{"compound": "Ca₂Se₃Sr", "space_group": "Immm", "method": "r2SCAN+rVV10", "unit cell volume (Z = 2) [Å³]": 328.1, "volume per atom [Å³]": 27.34}